DFT results

formula & symmetry & method & cell volume V (hexagonal axes) [Å³] & number of atoms in the cell \\
\hline
CoCl3 & R-3 & r2SCAN+rVV10 & 475.1 & 24 \\